Crystal; Space group; Case; Theory; Result
Gd6IrO12; R-3, rhombohedral; T/K = 300; DFT (r2SCAN); "phonon thermal conductivity along the a axis 4.3 W/(m·K); lattice thermal conductivity along the b axis 4.3 W/(m·K); lattice thermal conductivity along the c axis 5.4 W/(m·K)"
chalcopyrite CuBSe2; I-42d; B vacancy, in the growth that favours it most; r²SCAN with HSE06 band edges; formation energy at the VBM for charge state -3 3.55 eV
Lu2Ti2N3; R-3m, rhombohedral; -; DFT (r2SCAN); E_f -1.68 eV atom⁻¹
LaMgSi; P4/nmm, tetragonal; -; DFT (r2SCAN); "reflectance (λ = 450 nm) 55 %; reflectance (λ = 550 nm) 51 %; reflectance (λ = 633 nm) 54 %; reflectance (λ = 650 nm) 53 %"